Ga2Se2S [Cc, monoclinic] / r2SCAN meta-GGA / highest longitudinal piezoelectric constant e: 0.21 C/m2 / maximum longitudinal piezoelectric strain constant: 3.8 pC/N / highest shear-mode piezoelectric charge coefficient: 6.9 pC/N / hydrostatic charge coefficient d_h (absolute value): 2.8 pC/N / maximum longitudinal piezoelectric voltage coefficient g_33*: 49.3 mV m/N / maximum thickness-mode electromechanical coupling coefficient k_t²: 0.7 %